DFT results

We ran DFT-r2SCAN on Yb4O4Se3 [C2/m, #12] and found that its states at the Fermi level is 1.16 per eV per atom.
We ran DFT-r2SCAN on CoIrTe6 [R-3, #148] and found that its states at the Fermi level is 0.37 per eV per atom.
When La3ThPa2N6 [C2/m, #12] is calculated with DFT-r2SCAN, the states at the Fermi level is 0.36 per eV per atom.
When Y2Rh3Zn [P63/mmc] is calculated with DFT-r2SCAN, the states at the Fermi level is 0.79 per eV per atom.